First-principles data

Q: What does PBE+D3 give for C14 zirconium dialuminide?
A: The unit cell volume is 205.6 Å³, the number of formula units Z is 4 and the volume per atom is 17.13 Å³.

Q: What does GGA-PBE give for cubic perovskite potassium trifluoronickelate?
A: The unit cell volume is 66.65 Å³, the number of atoms in the cell is 5 and the volume per atom is 13.33 Å³.